Calculated properties

Within r²SCAN, Au₈Ca₃Si₃ (space group C2/m) is found to have a reflectivity (450 nm) of 53 %, a reflectivity (550 nm) of 59 %, a reflectivity (633 nm) of 60 % and a reflectivity (650 nm) of 60 %.
Within LDA, Pt₂SnNbSe₈ (space group P2/m) (remark: doubtful: it includes the strain energy of another functional's geometry) is found to have an E_form of -0.4 eV atom⁻¹.
AlIrRhFe (space group F4̄3m) was studied in r²SCAN, where its 3d orbital population per Fe atom (occupied states) equals 6.4, its Fe 3d-band center vs. EF (occupied states) equals -4.42 eV, its 4d orbital population per Rh atom (occupied states) equals 8.4, its Rh 4d-band center vs. EF (occupied states) equals -3.58 eV, its 5d orbital population per Ir atom (occupied states) equals 8.2 and its Ir 5d-band center vs. EF (occupied states) equals -3.81 eV.
PdCrLa₂As₂O₂ (space group P4̄m2) was studied in r2SCAN with spin–orbit coupling, where its orbital contribution to the Cr magnetic moment with spins oriented along the c axis equals -0.037 μB, its orbital contribution to the Pd magnetic moment with spins oriented along the c axis equals 0.039 μB and its orbital magnetic moment of palladium with spins along the a axis equals 0.030 μB.
the Al₂RuLi (111) surface (space group Fm3̄m) was studied in PBEsol, where its electron work function equals 3.5 eV.
Within r2SCAN+rVV10, TiGe (space group Pnma) is found to have an elongation ratio of the Wulff shape of 1.11, a flatness of the Wulff construction of 1.04, a Wulff area ratio A_{hkl}/A_total for the dominant form of 42 %, a mean surface energy of the equilibrium morphology of 1.529 J/m², a formation energy of a 5 nm nanoparticle of -0.457 eV atom⁻¹ and an equilibrium morphology sphericity of 0.90.
VZrO₄ (space group P2₁/c) was studied in r2SCAN+U, where its hull distance equals 92 meV atom⁻¹ and its crystallographic density Dx equals 5.05 g/cm^3.
Within vdW-DF3-opt2, HfSnPtSe6 (space group R3) (+2.4% biaxial strain in the (0001) plane) is found to have a volume of 25 Å³/atom.
CaAg10Zn2 (space group Fmmm) was studied in r²SCAN, where its crystallographic density Dx equals 8.76 g/cm^3, its decomposition energy (negative if stable) equals 15 meV atom⁻¹, its E_coh per atom equals 2.69 eV atom⁻¹ and its D(EF) equals 0.29 per eV per atom.
TiZrCuO₅ (space group P2₁2₁2₁) was studied in r2SCAN and HSE06, where its C44 equals 42.3 GPa, its C55 equals 64.1 GPa and its C66 equals 100 GPa.
Within r²SCAN, Ga₂Pd₉Hf (space group P4/mmm) (on the lattice of HfPd9Sn2) is found to have a DOS within ~0.4 eV of EF of 0.619 states/eV per atom, a Hill shear modulus of 43.95 GPa, a Young's modulus (Voigt–Reuss–Hill average) of 118.2 GPa, a second-order elastic constant C11 of 168.2 GPa, a second-order elastic constant C12 of 112.8 GPa and a second-order elastic constant C13 of 109.1 GPa.
Within r²SCAN, In₃Pt₄Ba₂Ge (space group P4̄m2) is found to have a maximum ρλ over the transport axes of 45.7 ×10⁻¹⁶ Ω m².